Calculated properties

compound & symmetry & case & functional & remark & result \\
\hline
Mg2ZnS3 & Cc & Li on Zn's site & DD-RSH-CAM & further charges may be stable & transition level ε(+/-) measured from the VBM 1.18 eV; transition level ε(+/-) measured down from the CBM 3.87 eV \\
AlZn₂AgS₄ & #121 & ytterbium incorporated on the silver sublattice & r2SCAN with HSE06 band edges & - & transition level ε(2+/+) measured from the VBM 0.65 eV; transition level ε(2+/+) measured down from the CBM 2.44 eV; transition level ε(+/0) measured from the VBM 3.04 eV; transition level ε(+/0) measured down from the CBM 0.04 eV \\
ordered Hf₀.₅Ti₀.₅O₂ & #88 & vacancy on the oxygen sublattice & hybrid DFT (HSE06) & further charges may be stable & transition level ε(2+/+) measured from the VBM 3.49 eV; transition level ε(2+/+) measured down from the CBM 1.48 eV; transition level ε(+/0) measured from the VBM 4.08 eV; transition level ε(+/0) measured down from the CBM 0.88 eV \\
SrSiN₂ & #14 & nitrogen self-interstitial & hybrid DFT (HSE06) & - & transition level ε(-/3-) measured from the VBM 3.44 eV; transition level ε(-/3-) measured down from the CBM 0.64 eV \\